[r2SCAN+rVV10] PtCoO2(0001)/hexagonal CuAlO2(11-20): shortest nearest-neighbour distance across the interface = 2.11 Å, interface dipole barrier = 1.32 eV
[r2SCAN+rVV10] NiSi2(110)/BP(110): shortest nearest-neighbour distance across the interface = 2.02 Å, interface dipole barrier = -0.48 eV
[r2SCAN+rVV10] Fd-3m NdPt2(111) on P-3m1 La2O2S(0001): shortest nearest-neighbour distance across the interface = 2.19 Å
[r2SCAN+rVV10] Bi(0001)/cubic ZnS(100): shortest nearest-neighbour distance across the interface = 2.82 Å, interface dipole barrier = -0.69 eV
[r2SCAN+rVV10] V3Sn(110)/KTaO3(110): shortest nearest-neighbour distance across the interface = 1.92 Å, interface dipole barrier = -0.164 eV
[r2SCAN+rVV10] Hf(10-11)/B4C(010): shortest nearest-neighbour distance across the interface = 2.21 Å, interface dipole barrier = -0.64 eV
[r2SCAN+rVV10] CuScS2(11-20)/Si(111): shortest nearest-neighbour distance across the interface = 2.21 Å
[r2SCAN+rVV10] Pm-3m PrCd(110) on R3m BaTiO3(11-20): shortest nearest-neighbour distance across the interface = 2.40 Å, interface dipole barrier = -0.18 eV
[r2SCAN+rVV10] R-3m KBiS2(10-14) on Fd-3m Si(100): shortest nearest-neighbour distance across the interface = 2.13 Å, interface dipole barrier = -0.971 eV
[r2SCAN+rVV10] Ag(100)/BaS(100): shortest nearest-neighbour distance across the interface = 2.82 Å, interface dipole barrier = 1.72 eV
[r2SCAN+rVV10] I4/mcm TiSb2(101) on P63/mmc SrAgP(10-10): shortest nearest-neighbour distance across the interface = 2.39 Å, interface dipole barrier = 0.68 eV
[r2SCAN+rVV10] Ni3P(110)/Ca4As2O(001): shortest nearest-neighbour distance across the interface = 2.50 Å, interface dipole barrier = 2.04 eV
[r2SCAN+rVV10] WN(10-10)/BaSb2O6(11-20): shortest nearest-neighbour distance across the interface = 1.72 Å, interface dipole barrier = 0.05 eV
[r2SCAN+rVV10] Fm-3m Al(110) on P-3m1 CaCd2P2(10-11), fit 3: shortest nearest-neighbour distance across the interface = 2.47 Å, interface dipole barrier = 0.950 eV
[r2SCAN+rVV10] YPd3(100)/AgScSe2(0001): shortest nearest-neighbour distance across the interface = 2.65 Å, interface dipole barrier = 0.96 eV
[r2SCAN+rVV10] Au(100)/CaS(100): shortest nearest-neighbour distance across the interface = 2.69 Å, interface dipole barrier = 1.74 eV
[r2SCAN+rVV10] FeNi(100)/RuSb2(110): shortest nearest-neighbour distance across the interface = 2.36 Å, interface dipole barrier = 0.07 eV
[r2SCAN+rVV10] Pmmn TaNi3(001) on Cmcm SnSe(010): shortest nearest-neighbour distance across the interface = 2.40 Å, interface dipole barrier = 1.00 eV
[r2SCAN+rVV10] SiC(100) (F-43m)/PtAs2(100): shortest nearest-neighbour distance across the interface = 1.96 Å
[r2SCAN+rVV10] PdTe2(0001)/CaAgP(10-10): shortest nearest-neighbour distance across the interface = 2.57 Å, interface dipole barrier = 1.13 eV
[r2SCAN+rVV10] Fm-3m Rh(100) on F-43m CdS(100): shortest nearest-neighbour distance across the interface = 2.29 Å, interface dipole barrier = -1.36 eV
[r2SCAN+rVV10] P4/nmm ZrSiSe(001) on I-42d SiO2(110): shortest nearest-neighbour distance across the interface = 2.34 Å, interface dipole barrier = -1.46 eV
[r2SCAN+rVV10] SrTl(110)/PbTe(110): shortest nearest-neighbour distance across the interface = 3.23 Å
[r2SCAN+rVV10] P4/mbm V3B2(100) on P3121 GeO2(10-10): shortest nearest-neighbour distance across the interface = 1.85 Å, interface dipole barrier = -2.03 eV